First-principles data

Crystal	Symmetry	Theory	Result
Mg4AsBr5	P-62m, #189	SevenNet-l3i5 (machine-learned potential)	unit cell volume 296.2 Å³; number of atoms in the cell 10; volume per atom 29.62 Å³
Tl2TcI4Cl2	C2/m	r2SCAN+rVV10	unit-cell volume 591.5 Å³; number of formula units Z 2
B2 ScAg	-	LDA	cell volume 37.19 Å³; number of formula units Z 1
Cd4ZnS4Te	C2	r²SCAN	cell volume 517.7 Å³; number of formula units Z 2; volume per atom 25.89 Å³
Ca3AlAs3	Pnma, #62	r²SCAN	unit cell volume (28 atoms) 688.2 Å³
L21 ZrCu2Al	-	EAM (force field)	volume of the conventional unit cell (16 atoms) 243.7 Å³
Li2Pd	P6/mmm, #191	GGA-PBE	unit cell volume (Z = 1) 42.64 Å³
TiMoN2	Cc, #9	MACE-MPA-0 (machine-learned potential)	unit cell volume (Z = 8) 317.7 Å³; volume per atom 9.927 Å³